{"compound": "Al3B4O12Sc", "space_group": "C2", "method": "r2SCAN", "conventional cell volume (40 atoms) [Å³]": 313.6, "volume per atom [Å³]": 7.840}
{"compound": "AgCu", "space_group": "P3m1", "method": "PET-OMat-S (machine-learned potential)", "conventional cell volume (Z = 2) [Å³]": 59.97}
{"compound": "Bi2GeN", "space_group": "P63/mmc", "method": "OFR2", "conventional cell volume (Z = 2) [Å³]": 167.3}
{"compound": "Ba4O15Sn5Sr", "space_group": "P4/mmm", "method": "r2SCAN+rVV10", "conventional cell volume [Å³]": 345.8, "number of formula units Z": 1}
{"compound": "BaGeRhSr", "space_group": "R3m", "method": "r2SCAN", "conventional cell volume (hexagonal axes) [Å³]": 423.0, "number of atoms in the cell": 12, "volume per atom [Å³]": 35.25}
{"compound": "AlAs3Ga3N", "space_group": "Pm", "method": "GFN1-xTB (tight binding)", "conventional cell volume (Z = 1) [Å³]": 161.3}
{"compound": "Cl3InNa2", "space_group": "P-3m1", "method": "WC", "conventional cell volume (6 atoms) [Å³]": 150.1, "volume per atom [Å³]": 25.01}
{"compound": "BaCrO4", "space_group": "Pnma", "method": "AM05", "conventional cell volume [Å³]": 369.6, "number of formula units Z": 4}
{"compound": "HfIn10Nb3", "space_group": "Amm2", "method": "r2SCAN", "conventional cell volume (28 atoms) [Å³]": 616.8, "volume per atom [Å³]": 22.03}
{"compound": "LiSr2GeN2", "space_group": "P21/m", "method": "r2SCAN+rVV10", "conventional cell volume [Å³]": 217.6, "number of formula units Z": 2}
{"compound": "Co5Ta", "space_group": "C2/m", "method": "PBEsol", "conventional cell volume (12 atoms) [Å³]": 135.8}
{"compound": "CoFe3Pd4", "space_group": "P4/mmm", "method": "PBEsol", "conventional cell volume [Å³]": 104.4, "number of formula units Z": 1, "volume per atom [Å³]": 13.04}
{"compound": "CuDySi", "space_group": "P63/mmc", "method": "PBEsol", "conventional cell volume [Å³]": 108.7, "number of atoms in the cell": 6}
{"compound": "BeCd3S2Se2", "space_group": "P3m1", "method": "PET-OMAD-S (machine-learned potential)", "conventional cell volume [Å³]": 188.5, "number of formula units Z": 1}
{"compound": "AlN4Sc3", "space_group": "P4/mmm", "method": "PET-MAD-S 1.6 (machine-learned potential)", "conventional cell volume (8 atoms) [Å³]": 84.95}
{"compound": "Lu2Ni3Si5", "space_group": "Ibam", "method": "r2SCAN", "conventional cell volume [Å³]": 574.0, "number of formula units Z": 4}
{"compound": "Sn2Si3C4Ge", "space_group": "P3m1", "method": "PET-MAD-S 1.6 (machine-learned potential)", "conventional cell volume [Å³]": 144.8, "number of formula units Z": 1}
{"compound": "Cd3HgZn6S10", "space_group": "Pm", "method": "HSE06", "conventional cell volume [Å³]": 443.1, "number of formula units Z": 1}
{"compound": "Sc2AuGa3", "space_group": "P3m1", "method": "PBEsol", "conventional cell volume (Z = 1) [Å³]": 107.9}
{"compound": "Hg2MgTe3", "space_group": "I-4m2", "method": "PBE", "conventional cell volume (12 atoms) [Å³]": 431.2, "volume per atom [Å³]": 35.93}
{"compound": "tau-AlMn", "method": "r2SCAN+rVV10", "conventional cell volume [Å³]": 26.49, "number of atoms in the cell": 2}
{"compound": "Ge3O8Sn", "space_group": "Pmmm", "method": "rigid-ion Morse (force field)", "conventional cell volume [Å³]": 120.4, "number of atoms in the cell": 12}
{"compound": "BaCaN4", "space_group": "C2", "method": "r2SCAN", "conventional cell volume [Å³]": 186.4, "number of formula units Z": 2, "volume per atom [Å³]": 15.53}
{"compound": "WPtRh", "space_group": "I4mm", "method": "WC", "conventional cell volume (6 atoms) [Å³]": 88.64}